Compound & Symmetry & Case & Functional & Maximum principal index of refraction at λ = 1310 nm \\
\hline
K2GeAs2 & Ibam & gap: own, wavelength: 1310, height: 262 & r2SCAN, with independent particles & 3.06 \\